r2SCAN meta-GGA predicts that InAs has a unit-cell volume (Z = 4) of 227.9 Å³ and a volume per atom of 28.49 Å³. AM05 gives YNi2Ge2 in I4/mmm a unit-cell volume (10 atoms) of 156.5 Å³ and a volume per atom of 15.65 Å³. MACE-MPA-0 (machine-learned potential) gives PtSn2 in I4/mcm a unit-cell volume of 258.8 Å³ and a number of atoms in the cell of 12. RPBE gives half-Heusler ZrNiSn in F-43m a unit-cell volume of 237.8 Å³ and a number of atoms in the cell of 12. SG4 gives Ta4Mo in R-3m a unit-cell volume (hexagonal axes) of 257.8 Å³, a number of atoms in the cell of 15 and a volume per atom of 17.19 Å³. r2SCAN meta-GGA gives In3Al4P2As5 in Cm a unit-cell volume of 682.1 Å³ and a number of formula units Z of 2. r²SCAN+rVV10 gives HfTe2 in R-3m a unit-cell volume (hexagonal axes) of 285.6 Å³, a number of atoms in the cell of 9 and a volume per atom of 31.73 Å³. r2SCAN meta-GGA predicts that ZrTiS2 in P-6m2 has a unit-cell volume of 65.68 Å³ and a number of formula units Z of 1. revPBE+D3 gives B1 CsF a unit-cell volume of 232.9 Å³ and a number of atoms in the cell of 8. DFT (PBEsol) predicts that ZnGa2Te4 in P-42m has a unit-cell volume of 206.5 Å³ and a number of formula units Z of 1. SOGGA gives LaIrIn2 in Cmcm a unit-cell volume of 358.4 Å³, a number of formula units Z of 4 and a volume per atom of 22.40 Å³. mBEEF predicts that P-Ti3AlC has a unit-cell volume (5 atoms) of 71.50 Å³. PET-OMat-S (machine-learned potential) gives K2NaLiZn2Te4 in C222 a unit-cell volume of 620.6 Å³, a number of formula units Z of 2 and a volume per atom of 31.03 Å³. DFT-LDA predicts that PbZnCd2Se2Te2 in Cm has a unit-cell volume (16 atoms) of 461.7 Å³ and a volume per atom of 28.85 Å³. rev-vdW-DF2 gives CaYCdAg in F-43m a unit-cell volume (Z = 4) of 404.6 Å³ and a volume per atom of 25.29 Å³. r2SCAN meta-GGA predicts that Li3Pd3Zn2 in R3m has a unit-cell volume (hexagonal axes, 24 atoms) of 325.9 Å³ and a volume per atom of 13.58 Å³. r2SCAN meta-GGA predicts that LiAs in P21/c has a unit-cell volume of 289.4 Å³ and a number of formula units Z of 8. PET-OMat-S (machine-learned potential) predicts that Sc3FeO in Pm-3m has a unit-cell volume of 87.11 Å³ and a number of atoms in the cell of 5. DFT (PBEsol) gives ScTi5Zn7 in R3m a unit-cell volume (hexagonal axes, 39 atoms) of 594.3 Å³. DFT (PBEsol) predicts that Pb2Cd2Sn2TeSe5 in Cm has a unit-cell volume of 636.4 Å³, a number of formula units Z of 2 and a volume per atom of 26.52 Å³. LAK gives B2 YZn in Pm-3m a unit-cell volume of 47.70 Å³ and a number of formula units Z of 1. DFT (PBEsol) predicts that Ga2Al5P4Bi3 in R3m has a unit-cell volume (hexagonal axes, Z = 3) of 1040 Å³. r²SCAN+D3(BJ) predicts that ordered In0.5Al0.5P in P-4m2 has a unit-cell volume of 90.44 Å³, a number of atoms in the cell of 4 and a volume per atom of 22.61 Å³. GFN1-xTB (tight binding) predicts that B6N5P in Cm has a unit-cell volume of 254.7 Å³ and a number of atoms in the cell of 24. MACE-MPA-0 (machine-learned potential) gives M'-type YTaO4 a unit-cell volume (Z = 2) of 152.7 Å³ and a volume per atom of 12.73 Å³. r2SCAN meta-GGA gives LaPd3Zn2 in P6/mmm a unit-cell volume of 107.8 Å³ and a number of atoms in the cell of 6. r²SCAN+U predicts that Ag2NiSnO4 in P2/m has a unit-cell volume of 105.8 Å³, a number of formula units Z of 1 and a volume per atom of 13.22 Å³. r2SCAN meta-GGA predicts that Na3CoO4 in P-1 has a unit-cell volume (Z = 2) of 173.3 Å³. DFT (PBEsol) gives Sr2TiPbO6 in P4/mmm a unit-cell volume (Z = 1) of 133.5 Å³. r2SCAN meta-GGA gives Sr3Ca4O5(O2)2 in I4/mmm a unit-cell volume of 460.8 Å³ and a number of atoms in the cell of 32. r2SCAN meta-GGA predicts that Lu8Te in P-62m has a unit-cell volume of 255.9 Å³ and a number of formula units Z of 1. r2SCAN meta-GGA gives Mn5Sc3Ti4O16 in P2 a unit-cell volume of 326.2 Å³, a number of atoms in the cell of 28 and a volume per atom of 11.65 Å³.